formula	space group	system	method	result
Tl₃Cu₂PdF₉	C2, no. 5	-	r2SCAN+U	distance between the nearest copper and fluorine atoms 1.89 Å; distance between the nearest palladium and fluorine atoms 2.13 Å; distance between the nearest thallium and fluorine atoms 2.81 Å
ZnBe₂Se₃	Cc, no. 9	vanadium substituting for zinc	DFT-HSE06	trap level E_t − E_v (+1/0) 1.16 eV; trap depth E_c − E_t (+1/0) 2.37 eV; trap level E_t − E_v (0/-1) 3.20 eV; trap depth E_c − E_t (0/-1) 0.34 eV
TiVZn₄	P4/mmm, no. 123	-	r2SCAN+SOC	orbital contribution to the Ti magnetic moment with spins oriented along the a axis -0.007 Bohr magnetons; orbital contribution to the V magnetic moment with spins oriented along the a axis -0.019 Bohr magnetons; m_orb(Ti) for M ∥ b -0.008 Bohr magnetons; m_orb(V) for M ∥ b -0.022 Bohr magnetons
Cd₃PuO₆	R3̄, no. 148	-	DFT-r2SCAN	heat of formation -1.81 eV/atom